DFT results

According to r2SCAN+rVV10 shifted to the HSE06 gap, Tl6O2Se [P31m] has a long-wavelength limit of the optical refractive index n∞ of 3.32, an ε_inf of 11.0, a n(589 nm) of 4.10, a long-wavelength birefringence of 0.141, a birefringence (λ = 589 nm) of 0.600 and a threshold energy for direct absorption of 1 per micrometer of 1.48 eV. At the r2SCAN+rVV10 shifted to the HSE06 gap level, Tl3AtF2 [P2_1/m, No. 11] shows a long-wavelength limit of the optical refractive index n∞ of 2.38, an ε_inf of 5.66, a n(589 nm) of 2.58, a long-wavelength birefringence of 0.083, a birefringence (λ = 589 nm) of 0.128 and an Abbe value of 8.3. According to r2SCAN shifted to the HSE06 gap, Ba2PbAmO6 [P-1, No. 2] has a long-wavelength limit of the optical refractive index n∞ of 2.39, an ε_inf of 5.73, a n(589 nm) of 3.12, a long-wavelength birefringence of 0.509, a birefringence (λ = 589 nm) of 1.826 and a threshold energy for direct absorption of 1 per micrometer of 2.23 eV. According to r2SCAN+rVV10 shifted to the HSE06 gap, Ba2AlSbS5 [Pnma] has a long-wavelength limit of the optical refractive index n∞ of 2.33, an ε_inf of 5.43, a n(589 nm) of 2.46, a long-wavelength birefringence of 0.072, a birefringence (λ = 589 nm) of 0.099 and an Abbe value of 14. According to r2SCAN shifted to the HSE06 gap, LiPN2 [P4_32_12, No. 96] has a long-wavelength limit of the optical refractive index n∞ of 1.96, an ε_inf of 3.82, a n(589 nm) of 1.98, a long-wavelength birefringence of 0.006, a birefringence (λ = 589 nm) of 0.008 and an Abbe value of 50. At the r2SCAN+U shifted to the HSE06 gap level, Cs2KU2Si4O14 [P2/m, No. 10] shows a long-wavelength limit of the optical refractive index n∞ of 1.70, an ε_inf of 2.89, a n(589 nm) of 1.72, a long-wavelength birefringence of 0.089, a birefringence (λ = 589 nm) of 0.103 and an Abbe value of 36. According to r2SCAN+rVV10 shifted to the HSE06 gap, Rb2YScSe4 [P2/m, No. 10] has a long-wavelength limit of the optical refractive index n∞ of 2.32, an ε_inf of 5.40, a n(589 nm) of 2.50, a long-wavelength birefringence of 0.125, a birefringence (λ = 589 nm) of 0.187 and a threshold energy for direct absorption of 1 per micrometer of 3.21 eV. According to r2SCAN+U shifted to the HSE06 gap, CaVSi4O10 [P4/ncc, No. 130] has a long-wavelength limit of the optical refractive index n∞ of 1.61, an ε_inf of 2.60, a n(589 nm) of 1.63, a long-wavelength birefringence of 0.019, a birefringence (λ = 589 nm) of 0.024 and an Abbe value of 54. At the r2SCAN+U shifted to the HSE06 gap level, SrCa7Mn5Ti3O22 [P1, No. 1] shows a long-wavelength limit of the optical refractive index n∞ of 2.26, an ε_inf of 5.10, a n(589 nm) of 2.49, a long-wavelength birefringence of 0.054, a birefringence (λ = 589 nm) of 0.216 and a threshold energy for direct absorption of 1 per micrometer of 1.85 eV. At the r2SCAN shifted to the HSE06 gap level, Cs2Mg(H2P2O7)2·2H2O [P-1, No. 2] shows a long-wavelength limit of the optical refractive index n∞ of 1.53, an ε_inf of 2.33, a n(589 nm) of 1.54, a long-wavelength birefringence of 0.037, a birefringence (λ = 589 nm) of 0.037 and an Abbe value of 85. At the r2SCAN+rVV10 shifted to the HSE06 gap level, KScTeSe [R3m, No. 160] shows a long-wavelength limit of the optical refractive index n∞ of 2.55, an ε_inf of 6.51, a n(589 nm) of 2.95, a long-wavelength birefringence of 0.248, a birefringence (λ = 589 nm) of 0.552 and a threshold energy for direct absorption of 1 per micrometer of 2.37 eV. According to r2SCAN shifted to the HSE06 gap, cesium magnesium phosphate (CsMgPO4) [Pnma, No. 62] has a long-wavelength limit of the optical refractive index n∞ of 1.55, an ε_inf of 2.41, a n(589 nm) of 1.56, a long-wavelength birefringence of 0.007, a birefringence (λ = 589 nm) of 0.007 and an Abbe value of 72.